First-principles data

## RbSiH5 [Ima2]
r2SCAN shifted to the HSE06 gap results
photon energy at which the direct absorption coefficient reaches 1 μm⁻¹: 3.72 eV
computed absorption edge offset above Eg: 0.40 eV
photon energy at which the direct absorption coefficient reaches 10 μm⁻¹: 4.46 eV
absorption coefficient at 589 nm from direct transitions: 0.00 per μm
ideal PCE at 0.5 μm absorber thickness (direct transitions only): 0.4 %

## tetragonal Ti4RhGa3 [P4/mmm]
r2SCAN results
D(EF): 0.82 per eV per atom

## Y2Sn5 [Pmmn]
r2SCAN results
Tc (μ* = 0.10): 0.79 K
Tc (μ* = 0.16): 0.15 K

## (101) tetragonal YRu2P2 surface [I4/mmm], P-terminated, with Ru beneath
r2SCAN results
surface energy per unit area: 1.76 J m⁻²